## triclinic BaMgCo$_{2}$F$_{8}$ (P-1, no. 2)
r2SCAN+U results
remark: without LO-TO splitting
highest zone-center phonon: 501 cm⁻¹

## triclinic Mn$_{3}$ReO$_{6}$ (P1, no. 1)
r2SCAN+U results
spin polarisation of current: 100 %

## anti-Th3P4-type Nd$_{4}$Bi$_{3}$
r2SCAN+rVV10 results
states at the Fermi level per eV per atom of its element (Nd 5d): 1.23
states at the Fermi level per eV per atom of its element (Bi 6s): 0.008
states at the Fermi level per eV per atom of its element (Bi 6p): 0.11

## alpha-Zn$_{2}$V$_{2}$O$_{7}$ (C2/c, no. 15), keeping the Ni$_{2}$V$_{2}$O$_{7}$ lattice
DFT-HSE06 results
remark: doubtful
electron effective mass: 2.48 electron masses

## orthorhombic Nb$_{3}$RuIr$_{2}$ (Cmmm, no. 65)
DFT-r2SCAN results
interband ε2 (3 eV): 25
interband ε2 (5 eV): 15

## InP, Mn diffusing interstitially, zinc-blende, +2 charge state, unpaired electrons: 5
RPA+ on r2SCAN's orbitals results
migration barrier (in all three dimensions): 0.88 eV

## monoclinic Ag$_{2}$InSe$_{3}$ (Cc, no. 9)
r2SCAN+rVV10 results
mean Bader charge (Ag): 0.35 e
mean Bader charge (In): 1.12 e
mean Bader charge (Se): -0.61 e

## BaPt2S3 (P41212)
DFT-r2SCAN results
distance to the next valence band: 0.00 eV

## triclinic Lu$_{4}$Zr$_{3}$O$_{12}$ (P1, no. 1), T = 300 K
DFT-r2SCAN results
lattice thermal conductivity: 3.2 W/(m K)
isotopically pure lattice thermal conductivity: 3.2 W/(m K)
lattice thermal conductivity in 100 nm grains: 2.2 W/(m K)
lattice thermal diffusivity: 1.2 mm²/s
isochoric heat capacity: 2.57 MJ/(m³ K)
heat capacity weighted anharmonic linewidth percent of frequency: 3.0

## orthorhombic Mg$_{8}$PdSn$_{2}$ (Immm, no. 71)
DFT-r2SCAN results
interband ε2 (0.5 eV): 32
interband ε2 (0.75 eV): 35
interband ε2 (1 eV): 32
interband ε2 (1.25 eV): 30
interband ε2 (1.5 eV): 46
interband ε2 (2 eV): 38

## CrNi2B4 (Immm)
r2SCAN + spin-orbit coupling results
magnetic anisotropy constant: 0.33 MJ/m³
magnetic anisotropy energy: 0.11 meV per magnetic atom

## monoclinic Zn$_{2}$Cr$_{2}$O$_{7}$ (C2/c, no. 15)
r2SCAN+U results
shear modulus: 30.0 GPa
Young's modulus: 76.4 GPa
Poisson ratio: 0.27
density: 4.14 g/cm³
hydrostatic bulk modulus: 37.9 GPa
universal anisotropy index: 2.6

## smithsonite (ZnCO$_{3}$) (R-3c, no. 167), Cu in an interstitial position
r2SCAN with HSE06 band edges results
transition level above valence band (+2/+1): 1.20 eV
transition level below conduction band (+2/+1): 4.63 eV
transition level above valence band (+1/0): 4.57 eV
transition level below conduction band (+1/0): 1.25 eV
transition level above valence band (0/-1): 4.71 eV
transition level below conduction band (0/-1): 1.12 eV

## monoclinic BaCuN (C2/c, no. 15)
DFT-r2SCAN results
interband ε2 (0.5 eV): 2.2
interband ε2 (0.75 eV): 1.8
interband ε2 (1 eV): 2.4
interband ε2 (1.25 eV): 4.7
interband ε2 (1.5 eV): 5.3
interband ε2 (2 eV): 6.9

## hexagonal YbRh$_{6}$As$_{4}$ (P-6m2, no. 187)
DFT-r2SCAN results
plasma frequency: 2.61 eV
rms Fermi velocity: 2.47 ×10⁵ m/s
resistivity times mean free path: 19.8 ×10⁻¹⁶ Ω m²
lowest plasma frequency: 2.59 eV
highest plasma frequency: 2.66 eV
resistivity times mean free path along best axis: 19.6 ×10⁻¹⁶ Ω m²

## trigonal BaMgNiF$_{6}$ (P-31c, no. 163), (10-10) face, top layer Ni (out of MgNi), then half a layer of F, half a layer of F, Mg (out of MgNi) and Ba$_{2}$F$_{4}$, from the bulk band edges
r2SCAN+U results
surface electron affinity: 1.7 eV

## VWCr2 (Fm-3m)
DFT-r2SCAN results
magnetisation: 0.15 T
spin polarisation at Fermi level: -35 %

## orthorhombic PtAgCuAl$_{3}$ (Pmm2, no. 25)
r2SCAN+SOC results
density of states within about 0.4 eV of the Fermi level: 0.384 states/eV per atom

## 4H-SiC, O–Si defect pair (O$_{i}$–Si$_{C}$)
DFT-HSE06 results
net spin moment (charge +2): 0 μB
net spin moment (charge 0): 0 μB
net spin moment (charge -2): 0 μB

## cubic ZrNi$_{4}$Cd (F-43m, no. 216)
DFT-r2SCAN results
states at the Fermi level per eV per atom of its element (Zr 4d): 0.36
states at the Fermi level per eV per atom of its element (Ni 3d): 0.62
states at the Fermi level per eV per atom of its element (Cd 4d): 0.009

## monoclinic Mo$_{6}$Fe$_{3}$NiN$_{2}$ (P2$_{1}$, no. 4), (110) face
PET-MAD, on structures that it relaxed and DFT didn't results
remark: on the FeNi side of (110), N next to Fe and Mo, H to Mo
barrier to splitting adsorbed NH3 by a learned potential, which relaxed the structures: 0.82 eV
transition-state energy for splitting NH3 by a learned potential, which relaxed the structures: -0.523 eV

## monoclinic YIrO$_{5}$ (C2/c, no. 15)
DFT-HSE06 results
density of states within about 0.4 eV of the Fermi level: 0.065 states/eV per atom

## tetragonal Ni$_{2}$AgSi (P4/mmm, no. 123), (110) face, thickness t = 7.7 Å
DFT (LDA) results
remark: doubtful: it includes the strain energy of another functional's geometry
surface energy: 1.7 J/m²

## La2Pt4InSn (P-3m1)
DFT-r2SCAN results
wavelength (dip in reflectance): 520 nm
reflectance (dip in reflectance): 38 %

## orthorhombic Ag$_{2}$HgSnS$_{4}$ (Pmn2$_{1}$, no. 31), holes
r2SCAN + spin-orbit coupling results
remark: The undoped crystal's own electrons and holes change the coefficient by 10 μV/K or more up to 10¹⁹ per cm³ at 600 K and up to 10¹⁹ at 900 K, and the second set's often at heavier doping and lower temperature too. Those values, of which some even have their sign reversed, hang on the gap, and on giving electrons and holes the same relaxation time. r2SCAN usually makes a gap too narrow. HSE06 gives these bands a gap of 1.04 eV
highest power factor over relaxation time (with a coefficient of at least 100 microvolt per K, 300 K): 4.5 ×10¹⁰ W/(m K² s)

## trigonal Ni$_{2}$AuCuSn$_{4}$ (P-3m1, no. 164)
r2SCAN+rVV10 results
calculated band gap: 0.0 eV

## tetragonal Fe$_{3}$Pd$_{12}$Ag (P4/mmm, no. 123)
DFT-r2SCAN results
volume: 15 Å³ per atom

## orthorhombic InCrO$_{4}$ (Cmcm, no. 63)
r2SCAN+U shifted to the HSE06 gap results
refractive index at long wavelengths: 2.07
electronic permittivity: 4.27
refractive index at 589 nm: 2.16
birefringence at long wavelengths: 0.111
birefringence at 589 nm: 0.130
onset of direct absorption at 1 per μm: 2.30 eV

## Li2IrSi3 (P63/mmc)
DFT-r2SCAN results
formation energy: -0.5 eV per atom

## tetragonal Ca$_{2}$NiPd$_{3}$Sb$_{4}$ (P-4m2, no. 115)
DFT-HSE06 results
calculated band gap with spin-orbit coupling: 0.00 eV

## tetragonal CoGa$_{5}$ (I4/mcm, no. 140), (001) face, top layer Ga, then 2 Ga and, on the other side, top layer 2 Ga, then Co
DFT-r2SCAN results
mean surface energy: 1.17 J/m²
mean tensile surface stress averaged over directions: 2.6 N/m

## cubic Ni$_{3}$SnN (Pm-3m, no. 221), biaxial ε$_{∥}$ = -3%, (111) plane
LAK results
density of states within about 0.2 eV of the Fermi level: 0.506 states/eV per atom
energy relative to the unstrained cell: 8.534 meV/atom
mean in-plane stress, positive in tension: -4.012 GPa